## tetragonal K2SrFeO4 in I-4, no. 82
r2SCAN+U results
average K Bader charge: 0.83 e
average Sr Bader charge: 1.59 e
average Fe Bader charge: 1.78 e
average O Bader charge: -1.26 e

## tetragonal NaScSe in P4/nmm, no. 129
r2SCAN+rVV10 results
transport spin polarization (negative if minority spins dominate): 0.00 %
√⟨v_F²⟩: 4.37 10⁵ m/s
minimum directional plasma frequency: 1.26 eV
bulk resistivity times mean free path, ρ_0λ: 65.7 10⁻¹⁶ Ω m²
ρ_0λ along the optimal transport axis: 55.0 10⁻¹⁶ Ω m²
ρλ figure of merit along the least favorable axis: 107.8 10⁻¹⁶ Ω m²

## monoclinic CrPSeS3 in C2/m, no. 12, at 600 K
r2SCAN+rVV10 results
phonon frequency below which 50% of the heat is carried for a grain size of 100 nm: 54 1/cm
phonon frequency below which 90% of the heat is carried for a grain size of 100 nm: 143 1/cm

## triclinic Sb4O7 in P-1, no. 2
DFT (r2SCAN) results
n-type DOS effective mass: 1.5 mₑ
electron effective density of states (Nc) at 300 K: 4.5e+19 cm⁻³
ΔE to next CB: 0.32 eV
hole mass: 2.6 mₑ
density-of-states mass m_d* for holes: 2.9 mₑ
hole effective density of states (Nv) at 300 K: 1.3e+20 cm⁻³